Calculated properties

According to HSE06, N in an interstitial position in AlHfO glass (atomic ratio Al:Hf:O = 25:12.5:62.5) (remark: this method missed its lab check; a learned potential made the glass) has a standard deviation over sites of the vertical level above valence band (charge -3 to -2) of 0.33 eV.
According to HSE06, a vanadium dopant on a Zr site in ZrSiO glass (atomic ratio Zr:Si:O = 16.7:16.7:66.7) (remark: this method missed its lab check; a learned potential made the glass) has a standard deviation over sites of the vertical level above valence band (charge +1 to 0) of 0.45 eV, a standard deviation over sites of the vertical level above valence band (charge 0 to +1) of 0.33 eV, a standard deviation over sites of the vertical level above valence band (charge 0 to -1) of 0.40 eV, a standard deviation over sites of the vertical level above valence band (charge -1 to 0) of 0.37 eV and a standard deviation over sites of the vertical level above valence band (charge -2 to -1) of 0.56 eV.
According to HSE06, an In monovacancy in InGaZnO glass (atomic ratio In:Ga:Zn:O = 14.3:14.3:14.3:57.1) (remark: this method missed its lab check; a learned potential made the glass; only 2 of 6 sites gave a value) has a standard deviation over sites of the vertical level above valence band (charge -3 to -2) of 0.06 eV.
At the HSE06 level, a N dopant on an O site in SnO glass (atomic ratio Sn:O = 33.3:66.7) (remark: this method missed its lab check; a learned potential made the glass; only 2 of 6 sites gave a value) shows a standard deviation over sites of the vertical level above valence band (charge 0 to +1) of 0.21 eV.
At the HSE06 level, As on Al's site in amorphous LaAlO3 (remark: this method missed its lab check; a learned potential made the glass; only 3 of 6 sites gave a value) shows a standard deviation over sites of the vertical level above valence band (charge 0 to +1) of 0.18 eV.
At the HSE06 level, a Pb dopant on a Hf site in LaHfO glass (atomic ratio La:Hf:O = 18.2:18.2:63.6) (remark: this method missed its lab check; a learned potential made the glass; only 2 of 6 sites gave a value) shows a standard deviation over sites of the vertical level above valence band (charge +1 to 0) of 0.27 eV.
According to HSE06, Ni in an interstitial position in HfSiO glass (atomic ratio Hf:Si:O = 16.7:16.7:66.7) (remark: this method missed its lab check; a learned potential made the glass) has a standard deviation over sites of the vertical level above valence band (charge +2 to +1) of 0.44 eV, a standard deviation over sites of the vertical level above valence band (charge +1 to +2) of 0.43 eV and a standard deviation over sites of the vertical level above valence band (charge 0 to +1) of 0.54 eV.
At the HSE06 level, a P dopant on a Hf site in HfO glass (atomic ratio Hf:O = 33.3:66.7) (remark: this method missed its lab check; a learned potential made the glass) shows a standard deviation over sites of the vertical level above valence band (charge 0 to +1) of 0.36 eV, a standard deviation over sites of the vertical level above valence band (charge 0 to -1) of 0.30 eV and a standard deviation over sites of the vertical level above valence band (charge -1 to 0) of 0.29 eV.
According to HSE06, a S dopant on a N site in SiNO glass (atomic ratio Si:N:O = 40:40:20) (remark: this method missed its lab check in oxides; a learned potential made the glass) has a standard deviation over sites of the vertical level above valence band (charge 0 to +1) of 0.26 eV and a standard deviation over sites of the vertical level above valence band (charge 0 to -1) of 0.30 eV.
According to HSE06, a Ga monovacancy in GaO glass (atomic ratio Ga:O = 40:60) (remark: this method missed its lab check; a learned potential made the glass) has a standard deviation over sites of the vertical level above valence band (charge -2 to -3) of 0.61 eV.
According to HSE06, Ag in an interstitial position in TeO glass (atomic ratio Te:O = 33.3:66.7) (remark: this method missed its lab check; a learned potential made the glass) has a standard deviation over sites of the vertical level above valence band (charge +2 to +1) of 0.18 eV, a standard deviation over sites of the vertical level above valence band (charge 0 to +1) of 0.72 eV, a standard deviation over sites of the vertical level above valence band (charge 0 to -1) of 0.65 eV and a standard deviation over sites of the vertical level above valence band (charge -1 to 0) of 0.07 eV.
At the HSE06 level, Co on Al's site in amorphous Zr2Al2O7 (remark: this method missed its lab check; a learned potential made the glass; only 3 of 6 sites gave a value) shows a standard deviation over sites of the vertical level above valence band (charge 0 to +1) of 0.28 eV.
At the HSE06 level, an Y dopant on a Si site in Si3N4 glass (remark: this method missed its lab check in oxides; a learned potential made the glass; only 3 of 6 sites gave a value) shows a standard deviation over sites of the vertical level above valence band (charge 0 to -1) of 0.08 eV.
According to HSE06, La on Zr's site in amorphous ZrO2 (remark: this method missed its lab check; a learned potential made the glass) has a standard deviation over sites of the vertical level above valence band (charge 0 to -1) of 0.19 eV.
At the HSE06 level, Al in an interstitial position in LaSiO glass (atomic ratio La:Si:O = 18.2:18.2:63.6) (remark: this method missed its lab check; a learned potential made the glass; only 2 of 6 sites gave a value) shows a standard deviation over sites of the vertical level above valence band (charge +2 to +1) of 0.10 eV.
According to HSE06, an Al dopant on a Ti site in SrTiO glass (atomic ratio Sr:Ti:O = 20:20:60) (remark: this method missed its lab check; a learned potential made the glass; often inside a band) has a standard deviation over sites of the vertical level above valence band (charge -1 to 0) of 0.03 eV.